{"compound": "BeZn3S4", "space_group": "P-43m", "method": "PET-OMAD-S (machine-learned potential)", "mean linear thermal expansivity at room temperature [ppm/K]": 6.280, "Grüneisen coefficient at a temperature of 300 K": 0.754, "isobaric heat capacity at room temperature [J/(mol K)]": 172.96, "entropy at 298.15 K [J/(mol K)]": 205.28}